Within DFT-r2SCAN, Ti2Fe2Ni2GaAl (P-4m2) is found to have a d ln M/d ln V of 2.40 and a bulk modulus under hydrostatic loading of 166 GPa.
Within DFT-r2SCAN, Ag$_{2}$MnAsS$_{4}$ (I-4, tetragonal) is found to have a d ln M/d ln V of 0.42 and a bulk modulus under hydrostatic loading of 57.3 GPa.
BaCeI4 (C2/c) was studied in r2SCAN+U, where its d ln M/d ln V equals 0.94 and its bulk modulus under hydrostatic loading equals 19.7 GPa.
FeNiIrGa (F-43m, cubic) was studied in DFT-r2SCAN, where its d ln M/d ln V equals 0.69 and its bulk modulus under hydrostatic loading equals 212 GPa.
Within DFT-r2SCAN, FeRh$_{6}$Ga$_{5}$ (Cmmm, orthorhombic) is found to have a d ln M/d ln V of 0.41 and a bulk modulus under hydrostatic loading of 214 GPa.
TaFe$_{4}$Ga (F-43m, cubic) was studied in DFT-r2SCAN, where its d ln M/d ln V equals 1.61 and its bulk modulus under hydrostatic loading equals 163 GPa.
Within DFT-r2SCAN, Ca$_{2}$LaY (P4mm, tetragonal) is found to have a d ln M/d ln V of 0.79 and a bulk modulus under hydrostatic loading of 23.2 GPa.
Ti$_{3}$PdZn$_{2}$ (P4mm, tetragonal) was studied in DFT-r2SCAN, where its d ln M/d ln V equals 3.68 and its bulk modulus under hydrostatic loading equals 136 GPa.
La$_{4}$GaGe$_{3}$ (Pmm2, orthorhombic) was studied in DFT-r2SCAN, where its d ln M/d ln V equals -0.05 and its bulk modulus under hydrostatic loading equals 63.8 GPa.
Sc4MgHf (P4/mmm) was studied in DFT-r2SCAN, where its d ln M/d ln V equals 0.91 and its bulk modulus under hydrostatic loading equals 59.5 GPa.
Fe$_{8}$RhS$_{8}$ (Fmmm, orthorhombic) was studied in DFT-r2SCAN, where its d ln M/d ln V equals 0.57 and its bulk modulus under hydrostatic loading equals 80.0 GPa.
Nb$_{5}$VW$_{4}$ (P4/mmm, tetragonal) was studied in DFT-r2SCAN, where its d ln M/d ln V equals 6.12 and its bulk modulus under hydrostatic loading equals 205 GPa.